Pd8Al (I4/mmm) by PBEsol+DMFT -> Sommerfeld coefficient 23.940 mJ/(mol K²)
ZrTiC (Pmmn), double counting: fixed, bands: r2scan, kelvin: 600 by r2SCAN+DMFT at 600 K with a fixed double counting -> smaller of the magnetic-ion shares of the valence and conduction band edge states in DMFT, taken as 0 when no gap exists or a wide band sets it 0.00 %, electronic heat capacity coefficient by DMFT 1.86 mJ/(mol K²)
CrNi12Zn3 (P4/mmm) by r2SCAN meta-GGA -> hull distance 11 meV atom⁻¹, cohesive energy E_c 4.07 eV per atom, DOS(E_F) 0.78 per eV per atom, unrenormalised electronic heat capacity coefficient 29.3 mJ/(mol K²), density 9.00 g/cm3
Sr2CoCuP2 (P-6m2) by PBEsol+DMFT -> Sommerfeld coefficient 15.636 mJ/(mol K²)